DFT results

| Formula | Symmetry | Theory | Remark | Result |
|---|---|---|---|---|
| tetragonal Ba2FeSbO6 | P4/mmm | HSE | - | magnetic moment per formula unit 0.00 μB |
| ThMn2B2 | I4/mmm | r²SCAN | - | magnetic moment 0.00 μB/formula unit |
| tetragonal Mn2IrGe | P4/mmm | r²SCAN | - | total magnetic moment 0.00 μB per formula unit |
| tetragonal Mn2FeIr2CoAl2 | P-4m2 | r²SCAN | another spin order may be lower | net magnetic moment 11.09 μB per formula unit |
| orthorhombic lithium magnesium germanate (Li2MgGeO4) | Pmn2_1 | r²SCAN | - | net magnetic moment 0.00 μB per formula unit |
| triclinic KFe4Nb3O12 | P1 | r2SCAN+U | - | net moment 0.00 μB/formula unit |
| orthorhombic calcium ruthenium trioxide (CaRuO3) | Pnma | r²SCAN | - | total magnetic moment 2.0 μB per formula unit |
| orthorhombic Zn3HfO5 | Pbcm | r²SCAN | - | net magnetic moment per formula unit 0.00 μB |
| triclinic Al8CO4N4 | P1 | r²SCAN | - | magnetic moment per formula unit 0.00 μB |
| tetragonal BeSiB2 | I4_1/amd | r²SCAN | - | total magnetic moment per formula unit 0.00 μB |
| monoclinic Gd2RuO6 | C2/c | r²SCAN | - | net moment 0.00 μB per formula unit |
| tetragonal CoPt4Ni3 | P4mm | GGA-PBE | another spin order may be lower | net moment per formula unit 5.40 μB |